DFT results

Task: estimate the DFT (r2SCAN) result for NaScSi2O6 (space group C2/c).
Answer: average Na vibrational frequency ω$_{av}$ 183 cm⁻¹, average Sc vibrational frequency ω$_{av}$ 302 cm⁻¹, average Si vibrational frequency ω$_{av}$ 588 cm⁻¹ and average O vibrational frequency ω$_{av}$ 506 cm⁻¹

Q: What does DFT (r2SCAN) give for rocksalt NaF?
A: The average Na vibrational frequency ω$_{av}$ is 221 cm⁻¹ and the average F vibrational frequency ω$_{av}$ is 244 cm⁻¹.

Task: estimate the r²SCAN+U result for RhCrGeO$_{6}$ (space group P4$_{2}$nm).
Answer: average Cr vibrational frequency ω$_{av}$ 325 cm⁻¹, average Rh vibrational frequency ω$_{av}$ 281 cm⁻¹, average Ge vibrational frequency ω$_{av}$ 254 cm⁻¹ and average O vibrational frequency ω$_{av}$ 501 cm⁻¹

Q: What does r²SCAN+rVV10 give for Sc4GeTe4 (space group C2/m)?
A: The average Sc vibrational frequency ω$_{av}$ is 187 cm⁻¹, the average Ge vibrational frequency ω$_{av}$ is 164 cm⁻¹ and the average Te vibrational frequency ω$_{av}$ is 105 cm⁻¹.

Task: estimate the DFT (r2SCAN) result for CuLuO$_{3}$ (space group Pnma).
Answer: average Lu vibrational frequency ω$_{av}$ 127 cm⁻¹, average Cu vibrational frequency ω$_{av}$ 277 cm⁻¹ and average O vibrational frequency ω$_{av}$ 438 cm⁻¹

Q: What does r²SCAN+U give for TaMnO$_{4}$ (space group P$\bar{1}$)?
A: The average Mn vibrational frequency ω$_{av}$ is 272 cm⁻¹, the average Ta vibrational frequency ω$_{av}$ is 174 cm⁻¹ and the average O vibrational frequency ω$_{av}$ is 461 cm⁻¹.

Task: estimate the r²SCAN+rVV10 result for Mg4CdSe5 (space group P3m1).
Answer: average Mg vibrational frequency ω$_{av}$ 248 cm⁻¹, average Cd vibrational frequency ω$_{av}$ 102 cm⁻¹ and average Se vibrational frequency ω$_{av}$ 137 cm⁻¹

Task: estimate the r²SCAN+rVV10 result for tetragonal BiOBr (space group P4/nmm).
Answer: average Bi vibrational frequency ω$_{av}$ 97 cm⁻¹, average O vibrational frequency ω$_{av}$ 377 cm⁻¹ and average Br vibrational frequency ω$_{av}$ 101 cm⁻¹

Q: What does r²SCAN+U give for Sr$_{6}$BiFeB$_{6}$O$_{18}$ (space group R$\bar{3}$)?
A: The average Sr vibrational frequency ω$_{av}$ is 134 cm⁻¹, the average Bi vibrational frequency ω$_{av}$ is 103 cm⁻¹, the average Fe vibrational frequency ω$_{av}$ is 251 cm⁻¹, the average B vibrational frequency ω$_{av}$ is 894 cm⁻¹ and the average O vibrational frequency ω$_{av}$ is 455 cm⁻¹.

Q: What does r²SCAN+U give for IrCrYO$_{6}$ (space group P$\bar{3}$1c)?
A: The average Y vibrational frequency ω$_{av}$ is 156 cm⁻¹, the average Cr vibrational frequency ω$_{av}$ is 296 cm⁻¹, the average Ir vibrational frequency ω$_{av}$ is 196 cm⁻¹ and the average O vibrational frequency ω$_{av}$ is 446 cm⁻¹.

Task: estimate the r²SCAN+U result for FeCaBa$_{2}$O$_{6}$ (space group Fm$\bar{3}$m).
Answer: mean vibrational frequency 282 cm⁻¹, first-moment Debye temperature 540 K, max. phononic bandgap width 70 cm⁻¹, zero-point vibrational energy 52.4 meV/atom and constant-volume specific heat capacity at 298 K 0.447 J g⁻¹ K⁻¹

Task: estimate the DFT (r2SCAN) result for Pt$_{2}$MgAgO$_{6}$ (space group Cmmm).
Answer: average Ag vibrational frequency ω$_{av}$ 172 cm⁻¹, average Mg vibrational frequency ω$_{av}$ 221 cm⁻¹, average Pt vibrational frequency ω$_{av}$ 197 cm⁻¹ and average O vibrational frequency ω$_{av}$ 497 cm⁻¹